Computed values

PBE+D3(BJ) gives As2CdSn in P-4m2, #115 a volume of the conventional unit cell of 114.6 Å³, a number of atoms in the cell of 4 and a volume per atom of 28.64 Å³. HSE06 hybrid DFT gives Ba2O3SSr2 in I4/mmm, #139 a unit cell volume of 362.9 Å³ and a number of formula units Z of 2.